| compound | symmetry | method | result |
|---|---|---|---|
| Zn$_6$S$_5$Se | R3m | HSE | calculated electronic band gap 2.8 eV |
| Zr$_2$NiC | Cmcm | r²SCAN | mean atoms-in-molecules (AIM) charge on Zr 1.71 e; mean atoms-in-molecules (AIM) charge on Ni -1.31 e; mean atoms-in-molecules (AIM) charge on C -2.12 e |
| Na$_3$Mn$_2$PuSe$_6$ | C2/m | HSE | calculated energy gap for one spin direction 3.19 eV |
| CaLaPdAg | F$\bar{4}$3m | r²SCAN | shortest Ca–Ag distance 3.18 Å; shortest Ca–Pd distance 3.18 Å; shortest La–Pd distance 3.18 Å |